Calculated properties

Task: estimate the r2SCAN+rVV10 result for C4H2O4N2 (space group P21/c).
Answer: hole mass (at 2° from the normal to the bc plane) 2.9 m_e, hole mass (along b) 5.6 m_e and hole mass (at 2° from c) 8.6 m_e

Q: What does r2SCAN give for AgZrSi2O7 (space group C2, no. 5)?
A: The volume is 12.3 Å³/atom.

Task: estimate the AM05 result for Ir5Ni (space group P4/mmm, no. 123).
Answer: volume 13.4 Å³/atom

Q: What does r2SCAN give for CuPtF6 (space group Cc)?
A: The electron density of states mass is 11 m_e, the effective density of conduction states at 300 K is 9.2e+20 per cm³, the distance to the next conduction band of its spin is 0.00 eV, the distance to the conduction bottom of the other spin is 1.23 eV, the hole mass is 31 m_e and the hole density of states mass is 14 m_e.

Task: estimate the r2SCAN result for Sn3SeTe2 (space group C2/c, no. 15) (-0.8% equibiaxial strain in (001)).
Answer: longest distance from Sn to its first shell of neighbours 3.238 Å and strain normal to the (001) plane 0.845 %

Q: What does r2SCAN give for Ca2ZnO2I2 (space group C2/m)?
A: The theoretical smallest direct gap is 3.841 eV.

Task: estimate the r2SCAN+rVV10 result for hcp Er (0001) on a cubic GaSb (110) substrate.
Answer: shortest distance across 2.81 Å and interface dipole -0.91 eV

Task: estimate the PBEsol result for Nb5Mo (space group P4/mmm, no. 123).
Answer: phonon-limited resistivity at 300 K 14.2 μΩ cm

Q: What does HSE06 + SOC give for holes in Ca2NbN3 (space group C2/c)?
A: The highest power factor over relaxation time (300 K) is 4.3 ×10¹⁰ W/(m K² s), the highest power factor over relaxation time (600 K) is 12 ×10¹⁰ W/(m K² s) and the highest power factor over relaxation time (900 K) is 21 ×10¹⁰ W/(m K² s).

Q: What does HSE06 + SOC give for n-type carriers in rock-salt PbTe?
A: The Seebeck coefficient at 600 K (doping 1e+18 per cm³) is -125 μV/K, the Seebeck coefficient at 600 K (doping 1e+19 per cm³) is -177 μV/K and the Seebeck coefficient at 600 K (doping 1e+20 per cm³) is -82 μV/K.

Task: estimate the HSE06 + SOC result for electrons in Ca2MgWN4 (space group Pmn21).
Answer: Seebeck coefficient at 900 K (doping 1e+18 per cm³) -727 μV/K, Seebeck coefficient at 900 K (doping 1e+19 per cm³) -529 μV/K, Seebeck coefficient at 900 K (doping 1e+20 per cm³) -331 μV/K and Seebeck coefficient at 900 K (doping 1e+21 per cm³) -142 μV/K

Q: What does r2SCAN+rVV10 give for hexagonal YCu5 (10-10) on a tetragonal Sr4P2O (001) substrate, coincidence cell 4 (remark: this method failed a lab check: work of separation)?
A: The work of separation is 1.58 J/m².

Task: estimate the vdW-DF result for rutile VO2 (space group P42/mnm) (+2.25% shear strain between [110] and [001]).
Answer: density of states within about 0.2 eV of the Fermi level 0.505 states/eV per atom, spin polarisation near the Fermi level 98.96 % and largest spin moment on one atom 1.024 μB

Task: estimate the HSE06 + SOC result for n-type carriers in PbCl2-type ThS2 (space group Pnma, no. 62).
Answer: highest power factor over relaxation time (300 K) 3.5 ×10¹⁰ W/(m K² s), highest power factor over relaxation time (600 K) 9.3 ×10¹⁰ W/(m K² s) and highest power factor over relaxation time (900 K) 16 ×10¹⁰ W/(m K² s)

Q: What does r2SCAN+rVV10 with independent particles and r2SCAN+rVV10's gap give for galena (PbS) (space group Fm-3m) (on the r2SCAN+rVV10 structure) (remark: at long wavelengths)?
A: The refractive index is 3.83 and the birefringence is 0.000.
When PbS (Fm-3m) is measured, the refractive index is 4.19 (at 6000 nm).

Task: estimate the revTPSS result for tetragonal BaC2 (space group I4/mmm, no. 139).
Answer: volume 23.0 Å³/atom